Calculated properties

| crystal | space group | theory | volume per atom [Å³/atom] |
|---|---|---|---|
| CsNp3O9 | P-1 | r2SCAN+U | 17.8 |